Computed values

Within r2SCAN+U+rVV10, Cl6 Na1 O2 W2 [Imm2] is found to have a net magnetic moment μ of 0.01 μB/atom.
Within GGA-PBEsol, Ag1 Au2 Ni1 [Cm] is found to have a DOS within ~0.4 eV of E$_{F}$ of 0.853 states/eV per atom, a G$_{VRH}$ of 36.77 GPa, a Hill Young's modulus E$_{H}$ of 102.7 GPa, a maximum zone-centre phonon frequency ω$_{max}$ of the modelled cell of 208.1 cm-1, a Voigt-Reuss-Hill Poisson ratio ν$_{VRH}$ of 0.397 and an isotropic aggregate V$_{P}$ of 3.764 km/s.
Within DD-r2SCANH with spin-orbit coupling, beta-zinc molybdate is found to have a minimum direct energy gap less the fundamental gap with the dielectric-dependent hybrid DD-r²SCANH of 0.02 eV.
Within r2SCAN+rVV10, CdB$_{3}$O$_{3}$(OH)$_{5}$·H$_{2}$O [P$\bar{1}$] is found to have an electron effective mass along a direction 3° from [001] of 0.54 mₑ, an electron effective mass at 19° from [1$\bar{1}$0] of 0.56 mₑ and an electron effective mass at 18° from [110] of 0.61 mₑ.
Within r²SCAN, the (100) surface of MnGa2Se4 [I-4] is found to have a valence band maximum below the vacuum level of 5.93 eV.
Within SevenNet-l3i5 (machine-learned potential), Fe3 Ni4 V2 [C2/m] is found to have a ΔH$_{f}$ of -0.19 eV per atom.
Within r²SCAN, Ba3 Pd4 Tl7 [C2/m] is found to have a cell volume per atom of 26.8 Å^3/atom.
Al2 Ga2 N3 P1 [P3m1] (biaxially strained by +1.6% in the (0001) plane, cell otherwise fixed) was studied in DFT-LDA, where its calculated bandgap energy equals 0.00 eV.
Within r2SCAN + spin-orbit coupling, Ni6IrPt [P4/mmm] is found to have a m$_{L}$(Pt) with spins along the c direction of 0.110 Bohr magnetons.
Se6 Sn1 Ta1 Ti1 [P3m1] was studied in HSE06+D3(BJ), where its ΔH$_{f}$ equals -0.83 eV per atom.
Co1 Cu1 Ge2 Zr2 [P3m1] was studied in HSE, where its calculated bandgap energy equals 0.00 eV.
Within r²SCAN, As2 Cl1 O10 Pr5 [C2/m] is found to have an EFG V$_{zz}$ (As) of -25.6 ×10²¹ V/m², an arsenic electric field gradient (EFG) asymmetry parameter of 0.16, a magnitude of the As quadrupole coupling constant of 192 MHz, a highest pure quadrupole resonance frequency of arsenic of 96.6 MHz, an EFG V$_{zz}$ (Cl) of 3.76 ×10²¹ V/m² and a chlorine electric field gradient (EFG) asymmetry parameter of 0.93.
N on S's site in PtS2 [R-3m] was studied in r2SCAN+rVV10 with HSE06 band edges, where its donor level (+/0) above E$_{v}$ equals 0.10 eV, its donor level (+/0) below E$_{c}$ equals 1.97 eV, its acceptor level (0/-) above E$_{v}$ equals 1.56 eV and its acceptor level (0/-) below E$_{c}$ equals 0.52 eV.
Within r²SCAN, Li1 O4 Rb2 V1 [Cmc2$_{1}$] is found to have a C11 of 84.7 GPa, a C12 of 20.6 GPa, a C13 of 17.9 GPa, a C22 of 53.6 GPa, a C23 of 27.6 GPa and a C33 of 75.1 GPa.
Within GGA-PBEsol, As2 Ca1 Co1 Ru1 [I$\bar{4}$m2] is found to have a cell volume per atom of 16.9 Å^3/atom.
Pd1 V3 [Cmmm] was studied in DFT-LDA, where its DOS within ~0.2 eV of E$_{F}$ equals 1.112 states/eV per atom and its ⟨v$_{F}$⟩ equals 2.924 10⁵ m/s.
B3 Ru1 [Pmmn] was studied in r²SCAN, where its net magnetic moment μ equals 0.00 μB/atom.
Cd1 Ge2 Na2 S6 [Cc] was studied in r²SCAN, where its C11 equals 32.7 GPa, its C12 equals 20.1 GPa, its C13 equals 14.1 GPa, its C22 equals 47.4 GPa, its C23 equals 18.9 GPa and its C33 equals 53.1 GPa.
Ag1 Pd1 Y1 [Cmcm] was studied in r²SCAN, where its shortest Ag–Ag distance equals 2.83 Å, its d$_{NN}$(Pd–Ag) equals 2.87 Å and its d$_{NN}$(Y–Pd) equals 2.93 Å.
hexagonal Ti$_{2}$GaC(0001) on InSe(0001) (P6$_{3}$/mmc) was studied in r2SCAN+rVV10 (remark: this method failed a lab check: work of separation), where its work of separation per unit area equals 2.47 J/m2.
Ga1 In3 [Cmcm] was studied in r²SCAN, where its calculated bandgap energy equals 0.00 eV.
Mobile electrons in Ba3 Ca1 Ge2 [Ibam] was studied in r2SCAN + spin-orbit coupling (remark: The undoped crystal's own electrons and holes change the coefficient by 10 μV/K or more up to 10¹⁸ per cm³ at 300 K, up to 10¹⁹ at 600 K and up to 10²⁰ at 900 K, and the second set's often at heavier doping and lower temperature too. Those values hang on the gap, and on giving electrons and holes the same relaxation time. r2SCAN usually makes a gap too narrow. HSE06 gives these bands a gap of 0.33 eV), where its thermopower at 600 K for a doping level of 1e+18 cm⁻³ equals -90 uV/K, its thermopower at 600 K for a doping level of 1e+19 cm⁻³ equals -182 uV/K, its thermopower at 600 K for a doping level of 1e+20 cm⁻³ equals -100 uV/K and its thermopower at 600 K for a doping level of 1e+21 cm⁻³ equals -66 uV/K.
In3 Nb3 Rh2 [P$\bar{6}$2m] was studied in r²SCAN, where its EFG V$_{zz}$ (In) equals -10.7 ×10²¹ V/m², its indium electric field gradient (EFG) asymmetry parameter equals 0.38, its magnitude of the In quadrupole coupling constant equals 200 MHz and its highest pure quadrupole resonance frequency of indium equals 32.9 MHz.
In1 Pr2 Pt2 [P4/mbm] was studied in r²SCAN, where its cell volume per atom equals 24.2 Å^3/atom.